According to r2SCAN, Hf3Ni4Sb4 [I-42m] has an atomic volume of 19.8 A^3/atom.